First-principles data

formula; symmetry; theory; result
intermetallic Y2Pt5Cu2Ga; P4/mbm; DFT-r2SCAN; worst-axis resistivity scaling figure of merit ρ0 × λ 43.6 ×10⁻¹⁶ Ω m²
La2Al3Ge (lanthanum aluminum germanide); Pmm2; DFT-r2SCAN; worst-axis resistivity scaling figure of merit ρ0 × λ 32.5 ×10⁻¹⁶ Ω m²
Pt7In3; C2/m; DFT-r2SCAN; worst-axis resistivity scaling figure of merit ρ0 × λ 24.2 ×10⁻¹⁶ Ω m²
YbC2; I4/mmm; DFT-r2SCAN; "worst-axis resistivity scaling figure of merit ρ0 × λ 23.6 ×10⁻¹⁶ Ω m²; degree of transport spin polarisation 63 %"